{"formula": "ilmenite-type TiMnO3", "xc": "Boltzmann equation in r2SCAN", "remark": "without scattering by spins", "maximum-to-minimum directional phonon thermal conductivity ratio at 300 K from the r²SCAN functional": 1.15, "smallest principal value of the lattice thermal conductivity tensor at 300 K calculated with the r²SCAN functional [W/mK]": 7.16, "directionally averaged lattice thermal conductivity κL at 300 K from the r2SCAN phonon BTE [W/mK]": 7.86}